DFT results

| formula | space group | theory | DOS near E$_{F}$ (about ±0.2 eV) [states/eV per atom] | average electron speed at the Fermi level [10⁵ m/s] |
|---|---|---|---|---|
| Hf$_{3}$Mo | Immm, orthorhombic | rMS-RPBEl | 0.903 | 3.782 |